PBE predicts that KTlSe2 (I4/mcm) has a cell volume V of 496.0 Å³ and a number of formula units Z of 4.

r²SCAN+rVV10 gives LiBaLaSe₃ (Cmcm) a unit-cell volume (24 atoms) of 683.5 Å³ and a volume per atom of 28.48 Å³.